Crystal  Space group  Method  Result
CuFrF5  Immm, no. 71  r2SCAN meta-GGA  sizes of spin moments (with spin-orbit coupling, Cu) 0.36 μB
U3CdRb2S8  R3m, no. 160  r²SCAN+rVV10  sizes of spin moments (with spin-orbit coupling, U) 1.78 μB; net spin moment (with spin-orbit coupling) 5.67 μB per formula unit
GeV4Te4S4  F-43m, no. 216  r2SCAN meta-GGA  sizes of spin moments (with spin-orbit coupling, V) 1.40 μB
Ta2MnCaN4  Cmcm, no. 63  r2SCAN meta-GGA  sizes of spin moments (with spin-orbit coupling, Mn) 2.52 μB
UCoTlS3  Cmcm, no. 63  r2SCAN meta-GGA  sizes of spin moments (with spin-orbit coupling, Co) 1.89 μB; sizes of spin moments (with spin-orbit coupling, U) 1.82 μB; net spin moment (with spin-orbit coupling) 0.11 μB per formula unit
Hf3MnCo8  R3m  r2SCAN meta-GGA  sizes of spin moments (with spin-orbit coupling, Hf) 0.30 μB; sizes of spin moments (with spin-orbit coupling, Mn) 3.78 μB; net spin moment (with spin-orbit coupling) 13.42 μB per formula unit
Al2Au3Mn  Cmmm, no. 65  r2SCAN meta-GGA  sizes of spin moments (with spin-orbit coupling, Mn) 4.12 μB
HgNa2Rb3F9  P-3m1, no. 164  r2SCAN meta-GGA  sizes of spin moments (with spin-orbit coupling, Hg) 0.52 μB; net spin moment (with spin-orbit coupling) 1.96 μB per formula unit
Pt3MnBa2Sb4  P-4m2, no. 115  r²SCAN+rVV10  sizes of spin moments (with spin-orbit coupling, Mn) 4.14 μB; net spin moment (with spin-orbit coupling) 4.31 μB per formula unit
NpCs2Br4Cl2  C2/m, no. 12  r²SCAN+rVV10  sizes of spin moments (with spin-orbit coupling, Np) 2.73 μB
Sn3NiCu2S8  R-3m, no. 166  r2SCAN meta-GGA  sizes of spin moments (with spin-orbit coupling, Ni) 1.41 μB
IrMnZr  Imma, no. 74  r2SCAN meta-GGA  sizes of spin moments (with spin-orbit coupling, Mn) 3.16 μB
UCsI6  R-3, no. 148  r²SCAN+U  sizes of spin moments (with spin-orbit coupling, U) 1.41 μB
Ag2PuLiSb2  P-3m1, no. 164  r2SCAN meta-GGA  sizes of spin moments (with spin-orbit coupling, Pu) 4.94 μB
Al3CoHf2  P6_3/mmc, no. 194  r2SCAN meta-GGA  sizes of spin moments (with spin-orbit coupling, Hf) 0.19 μB; sizes of spin moments (with spin-orbit coupling, Co) 1.21 μB; net spin moment (with spin-orbit coupling) 1.73 μB per formula unit
FeBiY2O7  Imma, no. 74  r²SCAN+U  sizes of spin moments (with spin-orbit coupling, Fe) 3.98 μB